With r2SCAN meta-GGA, we obtain for inverse Heusler CoFe2Ge a highest phonon frequency of 302 cm-1, a mean phonon frequency of 208 cm-1, a Debye temperature of the mean phonon frequency of 399 K, a widest phonon gap of 0 cm-1, a zero point energy of 38.7 meV/atom and an isochoric specific heat at 298 K of 0.375 J/(g K).
With r2SCAN meta-GGA, we obtain for NaCaBe2B2O6F (No. 9) a calculated band gap of 5.8 eV.
Calculations on Ge3Sn2S2Te3 (R3m) with r2SCAN meta-GGA (remark: doubtful: the gap is so narrow that the bands may be inverted) yield a mean electron effective mass of 0.24 electron masses.
With r2SCAN meta-GGA, we obtain for BaRh2Si9 (C2/c) a formation energy of -0.4 eV per atom.
Calculations on Sm2BaO4 (No. 62) with r2SCAN meta-GGA yield an elastic constant (C44) of 57.0 GPa, an elastic constant (C55) of 52.5 GPa and an elastic constant (C66) of 50.2 GPa.
With r2SCAN+rVV10, we obtain for CoOs(NH3)6(SCN)6 (No. 2) an electrons per atom (filled shells, Co 3d) of 7.4, a band centre from the valence band top (filled shells, Co 3d) of -2.11 eV, an electrons per atom (filled shells, Os 5d) of 6.7, a band centre from the valence band top (filled shells, Os 5d) of -2.40 eV, an electrons per atom (filled shells, C 2p) of 2.2 and a band centre from the valence band top (filled shells, C 2p) of -4.88 eV.
Calculations on ScBa3P3 (No. 62) with r2SCAN+rVV10 yield a field gradient Vzz (Sc) of 0.97 ×10²¹ V/m², a field gradient's asymmetry (Sc) of 0.46, a quadrupole coupling size (Sc) of 5.14 MHz and a highest NQR line (Sc) of 1.08 MHz.
With r2SCAN meta-GGA, we obtain for GdCuO3 (R-3c) a vibrational free energy (50 K) of 58 meV/atom, a vibrational free energy (100 K) of 56 meV/atom, a vibrational free energy (200 K) of 45 meV/atom, a vibrational free energy (298 K) of 25 meV/atom, a vibrational free energy (600 K) of -72 meV/atom and a vibrational free energy (1000 K) of -256 meV/atom.
With r2SCAN meta-GGA, we obtain for GaBP2 (No. 115) a calculated smallest direct gap of 0.995 eV.
Calculations on Cr2La2BaO7 (No. 139) with r2SCAN+U yield a rms displacement along one axis at 0 K (Ba) of 0.033 Å, a rms displacement along one axis at 0 K (La) of 0.032 Å, a rms displacement along one axis at 0 K (Cr) of 0.035 Å and a rms displacement along one axis at 0 K (O) of 0.058 Å.
With r2SCAN + SOC, we obtain for NbFeGa (P-62m) a magnetic anisotropy constant of -0.40 MJ/m³ and a magnetic anisotropy energy of -0.11 meV per magnetic atom.
With r2SCAN meta-GGA, we obtain for Hg3Au2Ca2 (No. 65) a reflectance (450 nm) of 62 %, a reflectance (550 nm) of 65 %, a reflectance (633 nm) of 68 % and a reflectance (650 nm) of 68 %.